r2SCAN run on NaScNp2O8 [Cmmm] finished: distance to the next valence band of its spin = 0.00 eV
r2SCAN+U run on AcFeO3 [Pm-3m] finished: distance to the next valence band of its spin = 0.00 eV
r2SCAN+U run on Sr3Co2O5Cl2 [Imm2] finished: distance to the next valence band of its spin = 0.00 eV
r2SCAN+U run on LiFeMoO4Cl [P21/m] finished: distance to the next valence band of its spin = 0.00 eV
r2SCAN+rVV10 run on Tl3RhF7 [P1] finished: distance to the next valence band of its spin = 0.05 eV
r2SCAN+U run on Ca2Cr2O7 [C2/m] finished: distance to the next valence band of its spin = 0.00 eV
r2SCAN+U+rVV10 run on Rb2NiBr2Cl2 [Cmmm] finished: distance to the next valence band of its spin = 0.28 eV
r2SCAN run on MnIn2Zr2S6 [C2/m] finished: distance to the next valence band of its spin = 0.49 eV